Compound & Symmetry & Theory & Result \\
\hline
Cu$_2$NaSi & P6$_3$/mmc, no. 194 & r²SCAN & unit cell volume 147.8 Å³; number of formula units Z 2 \\
Y$_3$Rb$_3$Te$_2$S$_4$ & P$\bar{3}$m1, no. 164 & r²SCAN+rVV10 & unit cell volume 359.5 Å³; number of formula units Z 1 \\
thortveitite-type In$_2$Ge$_2$O$_7$ & C2/m, no. 12 & r²SCAN+D3(BJ) & unit cell volume (22 atoms) 283.3 Å³ \\
TlCl & Pm$\bar{3}$m, no. 221 & AM05 & volume of the unit cell (Z = 1) 55.84 Å³ \\
Gd16Cu15BO48 & C2/m & r²SCAN & unit cell volume 1739 Å³; number of atoms in the cell 160 \\
Ba4AgAu & P4/mmm & r²SCAN & cell volume V (6 atoms) 259.0 Å³ \\
VTiNaO$_5$ & C2/c, no. 15 & r²SCAN & unit cell volume 396.2 Å³; number of formula units Z 4 \\
ZnMgGeO$_4$ & P4$_1$22, no. 91 & HSE06 & unit cell volume 287.3 Å³; number of atoms in the cell 28 \\
PbMgCs$_2$Se$_4$ & I$\bar{4}$2m, no. 121 & PBEsol+D3 & volume of the conventional unit cell (Z = 2) 503.0 Å³; volume per atom 31.44 Å³ \\
Y2BiS2 & I4/mmm & WC & conventional cell volume 265.9 Å³; number of formula units Z 2 \\
InNb$_2$Hf & P4/mmm, no. 123 & AM05 & cell volume V 76.48 Å³; number of atoms in the cell 4 \\
HfSnSe4 & C2/m & rev-vdW-DF2 & volume of the unit cell (12 atoms) 314.6 Å³ \\